Simulation summary

Formula, Space group, Method, Total spin moment [μB/formula unit]
L12 TiCo₃, No. 221, DFT-PBEsol, 2.51